DFT results

According to HSE, N on O's site in Sr3Al3Ge2SbO14 (P321) (site 6g at 0.16 0.7 0.33) has a transition level above valence band (+2/+1) of 1.25 eV, a transition level below conduction band (+2/+1) of 4.22 eV, a transition level above valence band (+1/0) of 1.48 eV, a transition level below conduction band (+1/0) of 3.99 eV, a transition level above valence band (0/-1) of 2.56 eV and a transition level below conduction band (0/-1) of 2.90 eV.